PBEsol run on PdCu₃ [I4/mmm] finished: in-plane ρλ product = 9.125 10⁻¹⁶ Ω m², ρ × λ parallel to the c axis = 7.802 10⁻¹⁶ Ω m²
r2SCAN run on YPt₂Pd [P4/mmm] finished: in-plane ρλ product = 11.01 10⁻¹⁶ Ω m², ρ × λ parallel to the c axis = 13.62 10⁻¹⁶ Ω m²
r2SCAN+rVV10 run on NiCu3 [P4/mmm] finished: in-plane ρλ product = 6.518 10⁻¹⁶ Ω m², ρ × λ parallel to the c axis = 8.319 10⁻¹⁶ Ω m², energy per atom referenced to the I4/mmm structure = 0.11 meV per atom
r2SCAN run on LaScS2 [R-3m], on the lattice of LaYS2 finished: in-plane ρλ product = 14.66 10⁻¹⁶ Ω m², ρ × λ parallel to the c axis = 11.29 10⁻¹⁶ Ω m²